compound & space group & case & functional & remark & result \\
\hline
CrSmO4 & #98 & - & r2SCAN+U & 4f levels left out & E above hull 0.0 meV/atom; calculated density 5.31 g/cc; non-4f contribution to the total magnetic moment 1 μB per formula unit \\
Cu2F3 & #44 & - & r2SCAN+U & - & net magnetic moment μ 0.20 μ_B/atom \\
Ga2InSb3 & #9 & indium vacancy (V_{In}) & r2SCAN+rVV10 with HSE06 band edges & - & acceptor ionization energy (0/-) 0.19 eV; charge-state transition level (0/-) under the CBM 0.46 eV; charge-state transition level (-/3-) referenced to the VBM 0.31 eV; charge-state transition level (-/3-) under the CBM 0.34 eV \\
Ni3Ta2Si Laves phase & - & - & r²SCAN & - & Vzz(Ta) -4.12 ×10²¹ V/m²; asymmetry parameter η of the Ta EFG tensor 0.00; magnitude of CQ(Ta) 316 MHz; highest-frequency Ta NQR line 67.7 MHz; Vzz(Ni) -0.97 ×10²¹ V/m²; asymmetry parameter η of the Ni EFG tensor 0.39 \\
C10H16N2O2 & #2 & - & GW (G0W0@PBEsol) & - & calculated band gap 5.32 eV \\
C3H16N2O8P2 & #15 & - & r2SCAN+rVV10 & - & avg. Bader charge (C) 0.20 e; avg. Bader charge (H) 0.38 e; avg. Bader charge (P) 3.87 e; avg. Bader charge (O) -1.51 e; avg. Bader charge (N) -1.17 e \\
CoSbAs & #14 & - & r2SCAN+rVV10 & - & atomic volume 17.4 A^3/atom \\
AgRhBaSb2 & #129 & - & HSE06 & - & calculated band gap 0.00 eV \\
ZnRbCs2F6 & #225 & - & r²SCAN & - & absorption cross section per unit volume of a small sphere in water from 400 to 700 nm 9.2 μm²/μm³; absorption cross section per unit volume of a small sphere in water from 700 to 1350 nm 3.5 μm²/μm³ \\
HfNb2P & Cmcm & +4.5% biaxial strain in the (001) plane & PET-OMat-S (machine-learned potential) & - & strain energy per atom 49.54 meV/atom; average in-plane normal stress (+ tensile, − compressive) 9.340 GPa \\
tetragonal TiSb2 (101) on top of trigonal CaMg2As2 (10-11) & - & - & r2SCAN+rVV10 with HSE06 band edges & this method failed a lab check: a barrier's change between two metals on one substrate & barrier height ΦBn 1.21 eV; barrier height ΦBp 0.63 eV \\
TiCoPtZn & F-43m & on the lattice of TiCoNiZn & HSE06 & - & calculated band gap 0.00 eV \\
BaSbO2Cl & #63 & chlorine-on-oxygen antisite defect (Cl_{O}), in the growth limit that most favours this defect & r2SCAN with HSE06 band edges & - & energy of formation for net charge 0 with the electron chemical potential at the VBM 3.37 eV; energy of formation for net charge -1 with the electron chemical potential at the VBM 6.47 eV \\
ZrHfSr2O6 & #225 & p-type transport & r2SCAN + SOC & - & Seebeck coefficient α for a doping density of 1e+18/cm³ at 300 K 730 μV K⁻¹; Seebeck coefficient α for a doping density of 1e+19/cm³ at 300 K 532 μV K⁻¹; Seebeck coefficient α for a doping density of 1e+20/cm³ at 300 K 336 μV K⁻¹; Seebeck coefficient α for a doping density of 1e+21/cm³ at 300 K 155 μV K⁻¹ \\
CuY2Ge4O12 & #2 & at 300 kelvin & r²SCAN & - & third- to second-order force ratio F3/F2 in percent at classical thermal displacements 15; four-phonon share of heat-carrying phonon scattering in per cent 15; tunnelling contribution as a percentage of thermal conductivity 11 \\
YB & #63 & - & r2SCAN+rVV10 & - & percent expansion of the a axis for 1% volume expansion 0.28; per cent change in b-axis length for a unit-cell volume change of 1 per cent 0.50; linear strain along c (%) per 1% increase in volume 0.22 \\